TaNbN (P31m)
functional: DFT-r2SCAN
unit cell volume (9 atoms): 120.6 Å³
volume per atom: 13.39 Å³

double perovskite LiLa₂NbO₆
functional: DFT-r2SCAN
unit cell volume: 258.1 Å³
number of atoms in the cell: 20

SnSSe (P21/m)
functional: rVV10
unit cell volume: 152.2 Å³
number of formula units Z: 2
volume per atom: 25.36 Å³

KYO2 (R-3m)
functional: PET-OMat-S (machine-learned potential)
unit cell volume (hexagonal axes, Z = 3): 196.7 Å³
volume per atom: 16.40 Å³

ZrVNiSi₃ (Amm2)
functional: DFT-PBEsol
unit cell volume (12 atoms): 170.9 Å³

Ba₂BiVO₆ (Cmc2₁)
functional: r2SCANh
unit cell volume: 751.2 Å³
number of formula units Z: 4

D022 TaAl3 (I4/mmm)
functional: DFT (LDA)
unit cell volume (8 atoms): 121.5 Å³

Ba3SrBi2O9 (P-3m1)
functional: SevenNet-0 (machine-learned potential)
unit cell volume (Z = 1): 262.9 Å³